Cs4CrTe4 (I-42m) was studied in optB88-vdW, where its highest spin magnetic moment among all atomic sites equals 2.180 Bohr magnetons.
Within LDA, a (100) thin film of MnPd2Ga (thickness ≈ 8 Å, indexed as {110} in the underlying tetragonal cell) is found to have a highest spin magnetic moment among all atomic sites of 3.969 Bohr magnetons.
Within r2SCAN, HgMn3S2Te2 (R3m) (remark: not the ground state) is found to have a highest spin magnetic moment among all atomic sites of 4.535 Bohr magnetons.
MoAlO4 (Cmmm) (on the lattice of MoInO4) was studied in HSE06 (remark: doubtful: differences from other cells or methods may come from unequal k-meshes, smearings or other settings), where its highest spin magnetic moment among all atomic sites equals 0.696 Bohr magnetons.
Fr2CuCl5 (P4/mmm) (biaxially strained by -0.75% in the (001) plane) was studied in PBEsol (remark: doubtful: the k-mesh, or the interpolation on it, may be too coarse), where its highest spin magnetic moment among all atomic sites equals 0.281 Bohr magnetons.
Within r2SCAN, CrPd6Zn (P4/mmm) (spins parallel) is found to have a highest spin magnetic moment among all atomic sites of 3.131 Bohr magnetons.
HfVSe2Te2 (P3m1) (under 1.5 GPa) was studied in HSE06, where its highest spin magnetic moment among all atomic sites equals 1.841 Bohr magnetons.
C14H24CoN2O15As4 (C2/c) (on the lattice of C14H24CoN2O15P4) was studied in r²SCAN+rVV10, where its highest spin magnetic moment among all atomic sites equals 2.632 Bohr magnetons.